First-principles data

- CaMg(AsO4)F (C2/c), N on O's site, site 8f at 0.11 0.22 0.62: HSE06 transition level above valence band (+3/+2) 1.41 eV, transition level below conduction band (+3/+2) 4.91 eV, transition level above valence band (0/-1) 2.91 eV, transition level below conduction band (0/-1) 3.41 eV
- Cs2NdTbTe4 (P2/c): r²SCAN (remark: 4f levels left out) theoretical band gap 1.60 eV
- CsCe$_2$S$_6$ (Amm2): r2SCAN+rVV10 magnetisation 0.046 T, spin polarisation at Fermi level 100 %
- ZnTcF$_6$ (R$\bar{3}$): r²SCAN magnetisation 0.34 T
- MgBeS$_2$ (P$\bar{4}$m2): r2SCAN shifted to the HSE06 gap onset of direct absorption at 1 per μm 4.99 eV, theoretical onset above band gap 0.75 eV, onset of direct absorption at 10 per μm 5.79 eV, direct absorption at 589 nm 0.00 per μm, efficiency of an ideal solar cell 0.5 μm thick by direct absorption 0.0 %
- RbGeON (Pca2$_1$): r²SCAN distance to the next valence band 0.00 eV
- Na$_2$Cu$_2$F$_5$ (C2/m): r²SCAN net moment 0.00 μB per atom
- ThO2 (Fm-3m): RPBE isotropic shear modulus 81.7 GPa, isotropic Young's modulus 212 GPa, isotropic Poisson's ratio 0.300, elastic constant C11 339 GPa, elastic constant C12 96.1 GPa, elastic constant C13 96.1 GPa [experiment: shear modulus = 100 GPa (fluorite), Young's modulus = 250 GPa (298 K), Poisson's ratio = 0.28 (fluorite, 298 K), C11 = 367 GPa (cubic, single crystal, 298 K), C12 = 106 GPa (cubic, single crystal, 298 K)]
- α-quartz germanium(IV) oxide (P3$_1$21), pair made of oxygen-site nitrogen and germanium-site yttrium (NO–YGe): HSE06 (remark: N_O–Y_Ge(+3) can rearrange into a lower defect; N_O–Y_Ge(+3) may not be converged; N_O–Y_Ge can rearrange into a lower defect; a lower state of N_O–Y_Ge(+3) may be missing; another spin is within 0.1 eV) net spin moment (charge +3) 1 μB
- K2PtC2 (P-3m1): HSE06+SOC undoped Seebeck coefficient (a, 900 K) -832 μV/K, undoped Seebeck coefficient (c, 900 K) 53 μV/K
- SrNiAl$_4$ (Pmma): r²SCAN unscreened plasma energy of free electrons 3.29 eV, least unscreened plasma energy over polarisations 2.91 eV, lowest plasmon 13.73 eV, sunlight absorbed by an opaque piece 42 %, daylight through a 10 nm film 16 %, width of hyperbolic range 0.00 eV
- LiFeV(PO$_4$)$_2$F$_2$ (P1): r2SCAN+U shifted to the HSE06 gap refractive index at long wavelengths 1.83, electronic permittivity 3.34, refractive index at 589 nm 1.89, birefringence at long wavelengths 0.273, birefringence at 589 nm 0.344, Abbe number 16
- Y$_5$Mg$_4$Ag (P4/mmm): r²SCAN states at the Fermi level 0.87 per eV per atom
- K$_3$CdPu$_2$O$_9$ (P$\bar{3}$m1): HSE06 theoretical least direct gap 2.43 eV
- AlNb$_3$O$_9$ (P$\bar{6}$c2): r²SCAN energy of formation -2.79 eV per atom
- niobium(IV) chloride (C2/m): r2SCAN+SOC valence spin splitting 0.00 meV, valence spin splitting coefficient α 0.00 eV Å, conduction spin splitting 0.00 meV, conduction spin splitting coefficient α 0.00 eV Å
- Sc8BiSbTe6 (Fmm2), +2% uniaxial strain along [010], other dimensions held: r²SCAN density of states within about 0.4 eV of the Fermi level 0.644 states/eV per atom, energy relative to the unstrained cell 3.759 meV/atom, uniaxial stress, positive in tension 2.162 GPa
- Ho2O2(SO4) (C2/c): r²SCAN elastic constant (C11) 190 GPa, elastic constant (C12) 117 GPa, elastic constant (C13) 100 GPa, elastic constant (C22) 239 GPa, elastic constant (C23) 88.6 GPa, elastic constant (C33) 220 GPa
- NiFeTeO$_6$ (P4$_2$nm): r2SCAN+U mean Bader basin volume (Ni) 7.8 Å³, mean Bader basin volume (Fe) 7.3 Å³, mean Bader basin volume (Te) 8.6 Å³, mean Bader basin volume (O) 11.9 Å³
- EuGdAl$_3$O$_7$ (P2$_1$): r²SCAN distance to the next valence band of its spin 0.00 eV
- LiP7 (I41/acd): r²SCAN bulk over shear modulus 1.56, longitudinal sound speed 4.33 km/s, transverse sound speed 2.55 km/s, mean sound speed 2.82 km/s, Debye temperature 303 K, minimum lattice thermal conductivity 0.68 W/(m K)
- LaCu$_2$InSn (P4/nmm): r²SCAN field gradient Vzz (La) 5.43 ×10²¹ V/m², field gradient's asymmetry (La) 0.00, quadrupole coupling size (La) 27.0 MHz, highest NQR line (La) 5.80 MHz, field gradient Vzz (In) -8.30 ×10²¹ V/m², field gradient's asymmetry (In) 0.00
- Li2Mg2P3O9N (P213), self-trapped hole: r²SCAN trapping energy 1.02 eV, level above valence band 2.50 eV, distortion energy 1.48 eV
- Y$_5$AgTe$_4$(101) surface (I4/m), Te termination above Y: r2SCAN+rVV10 work function 3.69 eV